K3PbCe3S8 (No. 166) by r2SCAN+rVV10 → magnetic moment 0.1 μ_B/atom